{"formula": "Tl2PbSiTe4", "sg": "I-42m", "xc": "r2SCAN+rVV10", "unit cell volume [Å³]": 529.3, "number of formula units Z": 2}
{"formula": "monoclinic Fe2O3", "sg": "P2_1/m", "xc": "r2SCAN+U", "unit cell volume [Å³]": 235.4, "number of formula units Z": 4, "volume per atom [Å³]": 11.77}
{"formula": "monoclinic BaCa2Ag3O6", "sg": "C2/m", "xc": "SOGGA", "unit cell volume [Å³]": 339.4, "number of atoms in the cell": 24, "volume per atom [Å³]": 14.14}
{"formula": "cubic K2SiF6", "sg": "Fm-3m", "xc": "PBEsol", "unit cell volume [Å³]": 529.2, "number of atoms in the cell": 36}
{"formula": "hexagonal CuCNO", "sg": "P6_3mc", "xc": "PBEsol", "unit cell volume (8 atoms) [Å³]": 95.29}
{"formula": "W5SbO18(NO2)", "sg": "C2", "xc": "r2SCAN+U", "unit cell volume (Z = 2) [Å³]": 709.6}
{"formula": "trigonal WSeTe", "sg": "P-3m1", "xc": "r2SCAN+D3(BJ)", "unit cell volume (6 atoms) [Å³]": 137.6}
{"formula": "NaLi2MoO3F3", "sg": "R3", "xc": "vdW-DF3-opt1", "unit cell volume (hexagonal axes, 30 atoms) [Å³]": 331.8}